Simulation summary

According to r²SCAN+rVV10, Tl3Mn2ZrSe6 in C2/m has a volume of the unit cell (Z = 2) of 593.0 Å³ and a volume per atom of 24.71 Å³.